- Na3InP2 (P21/c): r2SCAN, quasi-harmonic to first order, at constant pressure, with the electrons' part, if any r2SCAN-calculated heat capacity Cp at 300 K 144.6 J/(mol K)